Task: estimate the PET-OMat-S (machine-learned potential) result for niobium monosulfide (Cm).
Answer: unit cell volume (8 atoms) 134.9 Å³ and volume per atom 16.86 Å³

Task: estimate the r²SCAN result for Ti3Al (P63/mmc).
Answer: unit cell volume 132.5 Å³, number of formula units Z 2 and volume per atom 16.56 Å³

Task: estimate the GGA-PBE result for M'-yttrium tantalate.
Answer: unit cell volume (Z = 2) 150.9 Å³

Q: What does r²SCAN give for CaLa4Si3O13 (P-3)?
A: The unit cell volume (42 atoms) is 577.9 Å³.

Task: estimate the r²SCAN result for Cu4In (I4/m).
Answer: unit cell volume (10 atoms) 133.6 Å³

Task: estimate the r²SCAN result for SrY4Ge3 (P-6c2).
Answer: unit cell volume 424.6 Å³ and number of atoms in the cell 16

Q: What does r²SCAN+rVV10 give for Tl2SeBr2Cl4 (I4/mmm)?
A: The unit cell volume is 493.6 Å³ and the number of formula units Z is 2.

Q: What does r²SCAN give for Np2Tc3Si4 (P21/c)?
A: The unit cell volume (Z = 2) is 302.9 Å³ and the volume per atom is 16.83 Å³.

Q: What does GFN1-xTB (tight binding) give for Ge2Si (I4_1/amd)?
A: The unit cell volume (12 atoms) is 282.9 Å³ and the volume per atom is 23.58 Å³.

Q: What does r²SCAN give for Ti5Se4 (I4/m)?
A: The unit cell volume (18 atoms) is 327.5 Å³.

Q: What does PET-OMat-S (machine-learned potential) give for K2TiBrCl5 (I4mm)?
A: The unit cell volume is 523.2 Å³, the number of atoms in the cell is 18 and the volume per atom is 29.07 Å³.

Q: What does revPBE+D3(BJ) give for Ca5ZnO6 (P2/m)?
A: The unit cell volume is 157.9 Å³ and the number of atoms in the cell is 12.

Q: What does GGA-PBEsol give for K2ScTlCl6 (R3)?
A: The unit cell volume (hexagonal axes) is 1819 Å³, the number of atoms in the cell is 60 and the volume per atom is 30.32 Å³.

Q: What does r²SCAN give for hexagonal cadmium telluride?
A: The unit cell volume is 141.1 Å³ and the number of atoms in the cell is 4.

Q: What does r²SCAN give for Pr4Cu3Bi8 (P-42m)?
A: The unit cell volume is 415.7 Å³, the number of formula units Z is 1 and the volume per atom is 27.71 Å³.

Q: What does HSE give for PtTiGeSi (Pmn21)?
A: The unit cell volume is 127.2 Å³ and the number of formula units Z is 2.